[PBEsol+DMFT] ZnNiP [F-43m]: linear specific heat coefficient γ = 5.112 mJ/(mol K²)